Computed values

At the r2SCAN+rVV10 level, amorphous C64Si17H14N5 at 2.744 g/cm³ (remark: a learned potential made the glass; the glass is under strong stress) shows a hydrostatic pressure of 10.2 GPa.